First-principles data

[r²SCAN] Y3Si6N11 in P4bm: shear modulus μ = 102 GPa, Young's modulus = 251 GPa, Poisson's coefficient ν = 0.23, mass density = 4.12 g/cc, incompressibility K = 153 GPa, universal anisotropy factor AU = 0.44
[r2SCAN with HSE06 band edges] iridium fluoride (IrF₃) in R-3c, #167, Ir vacancy defect (VIr): N_unpaired (q = 0) = 3, N_unpaired (q = -1) = 2, N_unpaired (q = -2) = 1, N_unpaired (q = -3) = 0.00
[r²SCAN] a-Ni₆₈W₅Si₂₇ (at.%) (remark: a learned potential made the glass; some cells are partly ordered; this method failed its lab check): κ_total(600 K) = 11.5 W/m-K
[rMS-RPBEl] Cs₂PbSbH in P2₁/m, #11: hole effective mass mh* harmonically averaged over directions = 0.678 mₑ
[PBEsol] RuVO3 in R-3 (remark: doubtful: the smearing may have much effect on the result): magnetization M = 0.2 μB per atom
[PBEsol+DMFT] intermetallic Mn₂Pt₅Co in P3m1, #156: largest persistent d-electron local moment in the paramagnet = 3.855 μ_B, largest unscreened (instantaneous) d-shell local moment = 3.971 μ_B
[r2SCAN+rVV10] (HPOCl3)(AsF6) in Pnma: computed E_gap = 5.8 eV
[SCAN] H2MnO2 in C2/m: computed E_gap = 1.5 eV
[r²SCAN] intermetallic MgIn₁₅Sn₄ in P4/mmm, #123: spectral reflectance R(λ) at 450 nm = 88 %, spectral reflectance R(λ) at 550 nm = 89 %, spectral reflectance R(λ) at 633 nm = 88 %, spectral reflectance R(λ) at 650 nm = 88 %
[r²SCAN] intermetallic SrPt₄Ga₂ in P4₂/mnm, #136: average imaginary part of the interband relative permittivity (800–2500 nm) = 22
[r²SCAN] RaZrV2O8 in P-3m1: energy above the ground-state hull = 0.0 meV/atom, cohesive energy Ec = 6.34 eV atom⁻¹, mass density = 4.38 g/cc, DFT+SOC formation energy = -3.067 eV atom⁻¹
[r2SCAN with HSE06 band edges] monoclinic LaVO₄, Cr substitutional on vanadium (Cr_V): emission bandwidth at 300 K for hole capture by a center of charge 0 = 0.71 eV
[r2SCAN+U] potassium plutonium molybdenum oxide (KPuMo₂O₈) in P-3m1, #164: magnetization = 0.25 T
[r2SCAN+rVV10] C₆H₈MnO₄S₂ in P2₁2₁2, #18: 2p orbital population per O atom (occupied states) = 4.7, occupied O 2p band center relative to the valence band maximum = -4.87 eV, 3p orbital population per S atom (occupied states) = 3.9, occupied S 3p band center relative to the valence band maximum = -3.87 eV
[r²SCAN] intermetallic VWPt₂ in Cmmm, #65: mean V Bader volume = 9.8 Å3, mean W Bader volume = 14.0 Å3, mean Pt Bader volume = 17.7 Å3
[r²SCAN] intermetallic Ca₂Au₃Ga₅ in Ibam, #72: 5d orbital population per Au atom (occupied states) = 9.6, band center ε_5d − EF of occupied Au states = -5.25 eV, 4s orbital population per Ga atom (occupied states) = 1.3, band center ε_4s − EF of occupied Ga states = -6.50 eV, 4p orbital population per Ga atom (occupied states) = 2.5, band center ε_4p − EF of occupied Ga states = -3.32 eV
[PBEsol] MnGe₄SSe₄ in R3m, #160 (remark: not the ground state): lowest optical phonon frequency at Γ (imaginary shown as negative) = 36.97 cm-1
[WC] intermetallic TaNbCu₃Al₃ in P4mm, #99, Li substitutional on Cu (LiCu) (next to 2 Al, 6 Cu, 2 Nb and 2 Ta), 1 in every 12 substituted: density of states N(E) averaged over approximately EF ± 0.4 eV = 0.567 states/eV per atom
[r²SCAN] intermetallic Pt₂Zn₃In₂ in P6₃/mmc, #194: real part of the dielectric constant at a wavelength of 633 nm = -11, imaginary relative permittivity (2nk) at 633 nm = 8.5
[PBEsol] cesium silver lead bromide (Cs₂AgPbBr₆) in I4/m, #87: cell volume per atom = 34 Å³ per atom
[LDA] NbAu in P4/mmm (remark: without LO-TO splitting): ω_max(Γ) = 204 cm-1
[r2SCANh] Hf₃Te₂SH₃Br₃ in Cm, #8 (remark: doubtful: it includes the strain energy of another functional's geometry): ΔH_mix relative to HfSHBr (R3m) and HfTeHBr (R3m) = -1.495 meV/atom
[r2SCAN+rVV10] amorphous Ge22S65Se13 (remark: a learned potential made the glass; this method failed its lab check; its conductivities tend to be low): kAF (T = 600 K) = 0.160 W/m-K
[r2SCAN+rVV10 with HSE06 band edges] MgO(110) (rock salt structure)/TiN(001) interface: electron injection barrier = 2.39 eV
[r2SCAN+SOC] silver hafnium vanadium oxide (AgHfVO₅) in C2/c, #15, holes (remark: The holes are so heavy that they may hop rather than move in bands, which the calculation assumes): Seebeck coefficient (1e+18 cm⁻³ doping, 300 K) = 765 μV/K, Seebeck coefficient (1e+19 cm⁻³ doping, 300 K) = 567 μV/K, Seebeck coefficient (1e+20 cm⁻³ doping, 300 K) = 368 μV/K, Seebeck coefficient (1e+21 cm⁻³ doping, 300 K) = 168 μV/K
[r²SCAN] γ-CuMoO₄, 300 K: lattice contribution to the thermal conductivity = 2.9 W/m-K, monoisotopic lattice thermal conductivity = 2.9 W/m-K, lattice thermal conductivity κL for 100 nm grains = 2.2 W/m-K, lattice thermal diffusivity = 1.2 mm²/s, CV/V = 2.45 MJ/(m³ K), anharmonic phonon line width in % of frequency (heat-capacity-weighted average) = 2.8
[r²SCAN] intermetallic Ca₄Pt₃Cu in Pmm2, #25: ρλ product along the least favorable axis = 44.0 ×10⁻¹⁶ Ω m²
[r2SCAN+U] Mn₈PoO₁₆ in P-1, #2: ħω_p = 0.78 eV, root mean square (RMS) electron velocity on the Fermi surface = 1.35 ×10⁵ m/s, ρλ = 119 ×10⁻¹⁶ Ω m², lowest plasma frequency ωp = 0.61 eV, max. plasma freq. = 0.93 eV, ρ × λ (best axis) = 91.2 ×10⁻¹⁶ Ω m²
[r²SCAN] intermetallic La₂Pd₃Ag₆ in P-62m, #189: cell volume per atom = 21 Å³ per atom
[r²SCAN] nickel phosphide (Ni₃P) in I-4, #82: NN Ni–P separation = 2.19 Å
[r2SCAN+U] lithium lanthanum copper fluoride (Li₄LaCu₃F₁₂) in Im-3, #204: CIE 1976 lightness = 29, a* (CIELAB colour) = 0.00, colour coordinate b* = -1, CIELAB chroma C* = 1
[r²SCAN] indium gallium tungsten oxide (InGaWO₆) in P-31c, #163, -1.5% [0001] uniaxial strain, lateral dimensions fixed: energy relative to the unstrained structure = 2.111 meV/atom, uniaxial stress (+ tensile, − compressive) = -3.467 GPa